First-principles data

Sr₂TeBr₂ [R-3m, no. 166], uniaxial strain ε = +1.5% along [0001] by HSE06+D3 => mean lateral strain ε_lat -0.199 %
digallium pentatelluride (Ga₂Te₅) [I4/m, no. 87], uniaxial strain ε = -2.4% along [001] by DFT (r2SCAN) => mean lateral strain ε_lat 0.686 %
Al₂GaN₃ [P-3m1, no. 164], uniaxial strain ε = +1% along [11-20] by DFT (r2SCAN) => mean lateral strain ε_lat -0.170 %
A-type lanthanum sesquioxide, uniaxial strain ε = -1% along [11-20] by DFT-PBEsol => mean lateral strain ε_lat 0.444 %
Sn₂TiS₃Se₃ [R3, no. 146], uniaxial strain ε = +2% along [11-20] by HSE06+D3 => mean lateral strain ε_lat -0.566 %
AlSc₅YN₇ [R3m, no. 160], uniaxial strain ε = -2% along [1-100] by DFT (r2SCAN) => mean lateral strain ε_lat 0.447 %
Rh₄TiMg₃ [P4/mmm, no. 123], uniaxial strain ε = +2.4% along [001] by DFT (r2SCAN) => mean lateral strain ε_lat -0.706 %